Simulation summary

At the DFT-r2SCAN level, Hf3 Sc5 (Pmm2) shows a worst-axis resistivity scaling figure of merit ρ0 × λ of 38.2 ×10⁻¹⁶ Ω m² and a transport spin polarization of 0.0 %.

According to r2SCAN+rVV10, Ag1 F6 P1 Se3 (C2/m) has an Ag 4d PDOS per atom integrated over occupied states of 9.9, a VBM-referenced center of mass of the occupied Ag 4d partial DOS of -2.61 eV, a P 3p PDOS per atom integrated over occupied states of 0.8, a VBM-referenced center of mass of the occupied P 3p partial DOS of -8.36 eV, a Se 4p PDOS per atom integrated over occupied states of 3.7 and a VBM-referenced center of mass of the occupied Se 4p partial DOS of -3.16 eV.

At the DFT-r2SCAN level, Ba2LaF8 (Immm) shows a crystal density of 5.54 g cm⁻³.

According to r2SCAN with HSE06 band edges, the O vacancy in Bi6 O8 S1 (R-3) (Wyckoff 6c, x = 0, y = 0, z = 0.4) (remark: further charges may be stable; The perfect crystal gains by a distortion that a defect or a carrier set off in another calculation, so it is probably unstable at 0 K, and these numbers are for the undistorted form) has a ZPL position for hole capture by a center of charge 0 of 2.34 eV, a Franck–Condon relaxation energy on hole trapping by the 0 charge state of 0.60 eV, an average vibrational quantum for hole capture by a center of charge 0 of 36 meV, a classical hole capture barrier (q = 0) of 1.26 eV, a peak emission energy Eem for hole capture at charge 0 (if radiative) of 1.74 eV and a full width at half maximum of the emission band at room temperature for hole capture at charge 0 of 0.45 eV.

At the DFT-r2SCAN level, Au2 Rh1 Sc1 (I4/mmm) shows a formation enthalpy of -0.69 eV per atom.

At the r2SCAN+rVV10 level, P2TeS8 (C2/m) shows a convex hull distance ΔE_hull of 87 meV per atom, a cohesion energy of 3.17 eV per atom, a crystal density of 2.56 g cm⁻³ and a formation enthalpy with spin-orbit coupling of -0.052 eV per atom.

At the r2SCAN+SOC level, Ba2 Bi2 S1 Sr2 (I4/mmm) (remark: The undoped crystal's own electrons and holes change the coefficient by 10 μV/K or more up to 10¹⁸ per cm³ at 600 K and up to 10¹⁹ at 900 K, and the second set's often at heavier doping and lower temperature too. Those values hang on the gap, and on giving electrons and holes the same relaxation time. r2SCAN usually makes a gap too narrow) shows an undoped electrical conductivity over relaxation time along the a axis at room temperature of 0.00015 ×10¹⁸ per Ω m s, an undoped electrical conductivity over relaxation time along the a axis at 600 K of 0.046 ×10¹⁸ per Ω m s, an undoped electrical conductivity over relaxation time along the a axis at 900 K of 0.38 ×10¹⁸ per Ω m s, a c-axis electrical conductivity per relaxation time σ/τ of the undoped material at room temperature of 7.6e-05 ×10¹⁸ per Ω m s, a c-axis electrical conductivity per relaxation time σ/τ of the undoped material at 600 K of 0.017 ×10¹⁸ per Ω m s and a c-axis electrical conductivity per relaxation time σ/τ of the undoped material at 900 K of 0.12 ×10¹⁸ per Ω m s.

According to BLYP, rock-salt ytterbium(II) selenide has a B0 of 43 GPa. As measured, it has a bulk modulus of 61 GPa (298 K).